DFT results

| formula | symmetry | system | functional | result |
|---|---|---|---|---|
| Li5SbO5 | C2/m | - | r²SCANh | computed bandgap 4.9 eV |
| Ti2CoIr | Fm-3m | no spin | r²SCAN | calculated density 10.31 g/cm3; cohesive energy E_c 5.89 eV per atom; N(E_F) 1.32 per eV per atom |